Calculated properties

Zn$_4$Pd$_4$Sc$_3$ (Immm) / r2SCAN / interband ε$_2$ at 3 eV 9.7 / interband ε$_2$ at 5 eV 6.3
GaCoLa$_2$O$_6$ (R$\bar{3}$) / r²SCAN+rVV10 / shear modulus G 70 GPa / E-modulus 188 GPa
NbTa$_2$O$_8$ (C2/m), interstitial lithium (Li$_{i}$) / r2SCAN / V(host + one Li atom) − V(host) 0.6 Å³ / total magnetic moment of the cell with one extra Li atom relative to the pristine cell 0.00 μ_B
monoclinic manganese thiogallate / r2SCAN / root-mean-square displacement of Mn along one axis at 298 K 0.121 Å / root-mean-square displacement of Ga along one axis at 298 K 0.096 Å / root-mean-square displacement of S along one axis at 298 K 0.101 Å